{"formula": "WIr₂Co", "sg": "Amm2", "xc": "HSE06", "remark": "doubtful", "cell volume V (Z = 4) [Å³]": 220.4}
{"formula": "Ag₂HgGeS₂Te₂", "sg": "C2", "xc": "r2SCAN", "cell volume V [Å³]": 433.6, "number of atoms in the cell": 16}
{"formula": "3R-calcium digermanide", "sg": "R3̄m", "xc": "AM05", "cell volume V (hexagonal axes, Z = 3) [Å³]": 213.5}
{"formula": "CoCr2Se4", "sg": "C2/m", "xc": "MACE-MPA-0 (machine-learned potential)", "cell volume V [Å³]": 259.1, "number of atoms in the cell": 14}
{"formula": "AgMgF₅", "sg": "C2/c", "xc": "r2SCANh", "cell volume V (28 atoms) [Å³]": 371.8, "volume per atom [Å³]": 13.28}
{"formula": "CsAtO₃", "sg": "R3m", "xc": "r2SCAN", "cell volume V (hexagonal axes, 15 atoms) [Å³]": 292.5}
{"formula": "Fr2TeAt6", "sg": "Fm-3m", "xc": "r2SCAN+rVV10", "cell volume V [Å³]": 1729, "number of atoms in the cell": 36}
{"formula": "Y₂FeSn₄", "sg": "Amm2", "xc": "r2SCAN", "cell volume V [Å³]": 342.3, "number of atoms in the cell": 14}
{"formula": "Re₄Si₇", "sg": "Cm", "xc": "optB88-vdW", "cell volume V (Z = 4) [Å³]": 619.1}
{"formula": "Mn₂NiBe", "sg": "Pmma", "xc": "r2SCAN+rVV10", "cell volume V [Å³]": 92.40, "number of formula units Z": 2, "volume per atom [Å³]": 11.55}
{"formula": "BeCu₂GeSe₄", "sg": "I4̄2m", "xc": "r2SCAN", "cell volume V [Å³]": 324.9, "number of formula units Z": 2}
{"formula": "TiTaCo₂", "sg": "Pmm2", "xc": "PBE", "cell volume V [Å³]": 54.97, "number of atoms in the cell": 4}
{"formula": "PbHgSTe", "sg": "Pmm2", "xc": "r2SCAN", "cell volume V (Z = 2) [Å³]": 284.6, "volume per atom [Å³]": 35.58}
{"formula": "BaPtAl", "sg": "P6̄m2", "xc": "PBE", "cell volume V (Z = 1) [Å³]": 82.77}
{"formula": "Y5Mg7Ga4Si2", "sg": "Pmm2", "xc": "r2SCAN", "cell volume V (18 atoms) [Å³]": 390.1, "volume per atom [Å³]": 21.67}
{"formula": "FeSi-type osmium monosilicide", "xc": "r2SCAN-L", "cell volume V [Å³]": 109.8, "number of formula units Z": 4}
{"formula": "GaCr₂O₅", "sg": "Cmcm", "xc": "r2SCAN+rVV10", "cell volume V [Å³]": 341.1, "number of atoms in the cell": 32}
{"formula": "AuAl8", "sg": "I4/mmm", "xc": "SG4", "cell volume V (18 atoms) [Å³]": 289.2}
{"formula": "HfAlN2", "sg": "P-3m1", "xc": "PBE", "cell volume V [Å³]": 41.58, "number of atoms in the cell": 4}
{"formula": "Mg₂Hg₂S₃Se", "sg": "Cmm2", "xc": "B1WC", "cell volume V [Å³]": 391.9, "number of formula units Z": 2}
{"formula": "ZrPtZn₂", "sg": "F4̄3m", "xc": "r2SCAN+SOC", "cell volume V [Å³]": 257.9, "number of atoms in the cell": 16}
{"formula": "CsCl-type InRh", "sg": "Pm-3m", "xc": "r2SCAN", "cell volume V (2 atoms) [Å³]": 33.05}
{"formula": "La₅Te₇", "sg": "C2/m", "xc": "r2SCAN+rVV10", "cell volume V (24 atoms) [Å³]": 876.5}
{"formula": "Ce₃BiO₄", "sg": "P4/mmm", "xc": "r2SCAN", "cell volume V (8 atoms) [Å³]": 150.9, "volume per atom [Å³]": 18.86}
{"formula": "tetragonal CsAuCl₃ perovskite", "sg": "I4/mmm", "xc": "r2SCAN+rVV10", "cell volume V [Å³]": 582.2, "number of atoms in the cell": 20}
{"formula": "KCrWF₇", "sg": "Cm", "xc": "r2SCAN+U", "cell volume V (20 atoms) [Å³]": 275.0}
{"formula": "B32 LiZn", "xc": "r2SCAN", "cell volume V (16 atoms) [Å³]": 227.9}
{"formula": "MnSb₂FeO₆", "sg": "R3", "xc": "SevenNet-l3i5 (machine-learned potential)", "cell volume V (hexagonal axes, 30 atoms) [Å³]": 396.8}
{"formula": "ZrP₁₂", "sg": "Fm3̄m", "xc": "PBEsol", "cell volume V (Z = 4) [Å³]": 974.1}
{"formula": "AcInGe", "sg": "P3m1", "xc": "r2SCAN", "cell volume V (3 atoms) [Å³]": 88.65}
{"formula": "LaNiRuSn2", "sg": "I-4m2", "xc": "r2SCAN+rVV10", "cell volume V [Å³]": 213.1, "number of formula units Z": 2}
{"formula": "La₁₂BiNb₃O₂₈", "sg": "P1", "xc": "HSE06", "cell volume V (Z = 1) [Å³]": 683.3}